Computed values

Within r²SCAN+U, MnO4V [P21] is found to have a net moment per formula unit of 4.00 μB. Nb2S4V [Pnnm] was studied in DFT-r2SCAN, where its net moment per formula unit equals 0.00 μB. CoIr [I41/amd] was studied in DFT-PBEsol, where its net moment per formula unit equals 0.79 μB. Within r²SCAN+rVV10, LaTe3 [Cmcm] is found to have a net moment per formula unit of 0.00 μB. Ba2IrO4 [P21/c] was studied in DFT-r2SCAN, where its net moment per formula unit equals 0.00 μB. Within r²SCAN+rVV10, AlCa3Sb3 [Cmce] is found to have a net moment per formula unit of 0.00 μB. Cl4F2In2Nb [C2/m] was studied in r²SCAN+rVV10, where its net moment per formula unit equals 0.00 μB. hexagonal La2O2S [P-3m1] was studied in DFT-r2SCAN, where its net moment per formula unit equals 0.00 μB. Within WC, F6LiOs [R-3] (remark: other calculations of this phase find no net moment) is found to have a net moment per formula unit of 3.00 μB. Cd3F12KRb4 [Im-3m] was studied in DFT-r2SCAN, where its net moment per formula unit equals 1.0 μB. Within DFT-r2SCAN, AlF [P-3] is found to have a net moment per formula unit of 0.00 μB. Within rev-vdW-DF2, Fe2O7Sb2 [C2/m] (remark: not the ground state) is found to have a net moment per formula unit of 8.20 μB.